PET-OMat-S (machine-learned potential) run on Ru3Ni5Ge2Si2 (P3m1) finished: conventional cell volume (12 atoms) = 147.1 Å³
r2SCAN meta-GGA run on full-Heusler Co2VGa finished: cell volume V = 187.0 Å³, number of atoms in the cell = 16
MACE-MPA-0 (machine-learned potential) run on Sn3InN (Pm-3m) finished: unit-cell volume (5 atoms) = 120.1 Å³
r²SCAN+rVV10 run on Na3Al3Sb4 (I-43d) finished: unit cell volume = 1006 Å³, number of formula units Z = 4, volume per atom = 25.14 Å³
DFT (PBE) run on MoCo2Ni (Pmm2) finished: volume of the conventional unit cell (Z = 1) = 47.74 Å³
vdW-DF2 run on BaTiAs2O8 (C2/m) finished: unit cell volume = 380.7 Å³, number of atoms in the cell = 24, volume per atom = 15.86 Å³
MACE-MPA-0+D3(BJ) (machine-learned potential) run on Mg2CdZnSe4 (C2/m) finished: volume of the unit cell = 324.5 Å³, number of formula units Z = 2
revPBE run on Ga3AlAs4 (P3m1) finished: unit cell volume (8 atoms) = 194.7 Å³
r2SCAN meta-GGA run on RuRh2IrGa4 (R-3m) finished: cell volume (hexagonal axes) = 325.0 Å³, number of atoms in the cell = 24, volume per atom = 13.54 Å³
rev-vdW-DF2 run on Bi2OTe2 (P4/nmm) finished: unit cell volume = 284.8 Å³, number of atoms in the cell = 10
DFT (PBEsol) run on B2 AgMg finished: unit cell volume = 35.67 Å³, number of formula units Z = 1
r²SCAN+rVV10+SOC run on Na2BiInS4 (P2/m) finished: cell volume = 177.4 Å³, number of formula units Z = 1
r2SCAN meta-GGA run on AgSO4 (P-1) finished: conventional cell volume (Z = 2) = 164.0 Å³, volume per atom = 13.67 Å³
HISS run on LaNiIn2Si (Imm2) finished: unit-cell volume (Z = 2) = 210.5 Å³
optB86b-vdW run on Y2CH2 (P-3m1) finished: conventional cell volume = 68.85 Å³, number of atoms in the cell = 5
rSCAN run on fcc Ir (Fm-3m) finished: unit cell volume = 56.78 Å³, number of atoms in the cell = 4, volume per atom = 14.20 Å³